DFT results

compound  space group  theory  result
Ru2NbGe  Fm-3m  PBEsol  cell volume 230.7 Å³; number of formula units Z 4; volume per atom 14.42 Å³
Al3Cu2Ni  Imma  SevenNet-0 (machine-learned potential)  cell volume 359.3 Å³; number of atoms in the cell 24
MnHfTaO6  Fdd2  PBE  cell volume (72 atoms) 947.5 Å³
Ti2WRu  Fm-3m  PET-OMat-S (machine-learned potential)  cell volume (16 atoms) 244.8 Å³; volume per atom 15.30 Å³
NbW4VC6  P-6m2  PET-OMat-S (machine-learned potential)  cell volume (12 atoms) 126.6 Å³
MnPd4Cu2Te  R-3m  r2SCAN  cell volume (hexagonal axes) 366.2 Å³; number of formula units Z 3
Hf3NiPt2  C2/c  r2SCAN  cell volume 427.7 Å³; number of atoms in the cell 24
rock-salt LiCl  Fm-3m  PBE+D3(BJ)  cell volume (8 atoms) 127.6 Å³